Calculated properties

* Au2Pd2SnSb [R3m]: SG4 unit-cell volume (hexagonal axes, 18 atoms) 366.2 Å³, volume per atom 20.34 Å³
* ordered AgI2Br0.5Cl0.5 [Pm]: DFT-r2SCAN unit cell volume 287.6 Å³, number of atoms in the cell 8, volume per atom 35.95 Å³
* HgMg2Zn2SeTe4 [Cm]: PET-OMAD-S (machine-learned potential) unit-cell volume 1202 Å³, number of formula units Z 4
* CaZnO2 [R-3m]: DFT-HSE06 volume of the conventional unit cell (hexagonal axes) 139.0 Å³, number of atoms in the cell 12